DFT results

crystal; space group; functional; remark; E_mix (ref. ZrSe2 and TiSe2, both P21/m) [meV per atom]
ZrTi3Se8; Cm; DFT (PBEsol); doubtful: the cell and its end members may not have kept one structure; 4.639